Computed values

Q: What does r2SCAN+U give for BaCr(AsO4)2 (space group C2/m)?
A: The compression modulus is 65 GPa.

Task: estimate the r2SCAN+rVV10 result for Sr₃InP₃ (space group #62).
Answer: formation energy from the elements -1.17 eV per atom

Q: What does PET-OMat-S (machine-learned potential) give for TaWNb2C4 (space group P3m1) (remark: without LO-TO splitting)?
A: The ω_max(Γ) is 693 cm-1.

Task: estimate the r²SCAN result for CuBeGaSe₃ (space group #8) (at T = 300 K).
Answer: phonon frequency below which 50% of the heat is carried for a grain size of 100 nm 58 cm-1 and phonon frequency below which 90% of the heat is carried for a grain size of 100 nm 129 cm-1

Q: What does HSE06 give for LiScSe₂ (space group #156)?
A: The lowest ω_opt(Γ) (< 0 if imaginary) is 111.3 cm-1.

Task: estimate the PBE0 result for KHSe (space group #11) (remark: doubtful: it relaxed to a cell whose proportions differ from the given one's by over 8%).
Answer: calculated direct band gap 4.374 eV, Hill-averaged shear modulus G_H 5.40 GPa, aggregate Young's modulus Y (VRH) 14.15 GPa, isotropic Poisson ratio (VRH) 0.311, speed of sound (longitudinal, polycrystalline) 2.810 km s⁻¹ and polycrystalline shear wave velocity 1.471 km s⁻¹

Q: What does r²SCAN give for CaGa₂As₂ (space group #194) (at T = 600 K)?
A: The third- to second-order force ratio F_3/F_2 in percent at classical thermal displacements is 26, the four-phonon percentage of the total scattering rate of heat-carrying phonons is 12 and the tunnelling contribution as a percentage of thermal conductivity is 7.

Task: estimate the HSE06 result for CrSnO₂ (space group #194) (parallel magnetic moments).
Answer: density of electronic states g(E) within roughly 0.4 eV on either side of the Fermi level 0.073 states/eV per atom, spin polarization P close to the Fermi level 1.51 % and largest local magnetic moment (spin contribution) 2.912 μB

Task: estimate the HSE06 + spin-orbit coupling result for the Si₁₋ₓGeₓ (x = 0.96875)/GaAs₀.₃₇₅P₀.₃₇₅Sb₀.₂₅ heterojunction (substrate: Ge(110)).
Answer: valence band offset of Si₀.₀₃₁₂₅Ge₀.₉₆₈₇₅ with respect to GaAs₀.₃₇₅P₀.₃₇₅Sb₀.₂₅ 0.364 eV, calculated band gap E_g of Si₀.₀₃₁₂₅Ge₀.₉₆₈₇₅ 0.724 eV and calculated band gap E_g of GaAs₀.₃₇₅P₀.₃₇₅Sb₀.₂₅ 1.331 eV

Task: estimate the r²SCAN result for MgScCrS4 (space group Imma).
Answer: electron effective mass along a 0.71 m_e, electron effective mass along b 0.96 m_e and electron effective mass m_e* along the c direction 1.8 m_e

Task: estimate the r²SCAN result for Cu₅SiSb (space group #123).
Answer: imaginary part of the dielectric constant due to interband transitions at 0.5 eV 36, imaginary part of the dielectric constant due to interband transitions at 0.75 eV 21, imaginary part of the dielectric constant due to interband transitions at 1 eV 9.8, imaginary part of the dielectric constant due to interband transitions at 1.25 eV 6.7, imaginary part of the dielectric constant due to interband transitions at 1.5 eV 5.4 and imaginary part of the dielectric constant due to interband transitions at 2 eV 8.9

Task: estimate the r²SCAN result for Sc₅Al₄ (space group #193).
Answer: energy width of the hyperbolic regime 0.00 eV, CIE 1976 a,b chroma 7, L* 77, redness (a*) 5, b* 6 and smallest principal plasma frequency ħω_p 1.61 eV